First-principles data

Q: What does rVV10 give for Pt3S5Se5Ti2 (No. 8)?
A: The unit-cell volume is 637.6 Å³ and the number of formula units Z is 2.

Task: estimate the PBEsol result for Cu4O4SSe3Y4 (No. 99).
Answer: unit-cell volume 248.7 Å³ and number of atoms in the cell 16

Task: estimate the HSE06 result for Hf2O8TiZr (No. 35).
Answer: unit-cell volume 288.8 Å³, number of atoms in the cell 24 and volume per atom 12.03 Å³

Task: estimate the PBEsol result for Mn5Pt (Cmmm) (remark: doubtful).
Answer: unit-cell volume (Z = 2) 141.2 Å³ and volume per atom 11.76 Å³

Q: What does r²SCAN+SOC give for AgMoZn2 (No. 123)?
A: The unit-cell volume (4 atoms) is 59.82 Å³.

Task: estimate the r2SCAN result for Pb5C4Ge (Cm).
Answer: unit-cell volume 419.2 Å³, number of formula units Z 2 and volume per atom 20.96 Å³

Q: What does r2SCAN give for VCrGe2 (C2/m)?
A: The unit-cell volume (Z = 18) is 1137 Å³ and the volume per atom is 15.79 Å³.

Task: estimate the PET-OMAD-S (machine-learned potential) result for O3PbTi (No. 160).
Answer: unit-cell volume (hexagonal axes, Z = 3) 184.8 Å³

Q: What does r²SCAN+rVV10 give for ZrCl2 (Fmm2)?
A: The unit-cell volume (12 atoms) is 259.4 Å³ and the volume per atom is 21.62 Å³.

Task: estimate the r²SCAN+U result for CuK3O2 (No. 72).
Answer: unit-cell volume (24 atoms) 472.8 Å³

Task: estimate the PBE+D3 result for CuAu-ordered AsGa2P (No. 115).
Answer: unit-cell volume 88.71 Å³ and number of formula units Z 1

Q: What does PBEsol give for Al2C2Cr3W (No. 156)?
A: The unit-cell volume (Z = 1) is 91.62 Å³.

Task: estimate the r²SCAN+rVV10 result for HgRbS3Y (No. 11).
Answer: unit-cell volume 342.2 Å³, number of formula units Z 2 and volume per atom 28.52 Å³

Task: estimate the PBEsol result for O6Si2Ti (No. 5).
Answer: unit-cell volume 262.7 Å³ and number of formula units Z 2

Q: What does r²SCAN+D4+SOC give for Ag2BaP2Sr (No. 164)?
A: The unit-cell volume is 146.3 Å³, the number of formula units Z is 1 and the volume per atom is 24.38 Å³.

Q: What does HISS give for In3LaMg4 (No. 123)?
A: The unit-cell volume (Z = 1) is 211.2 Å³ and the volume per atom is 26.40 Å³.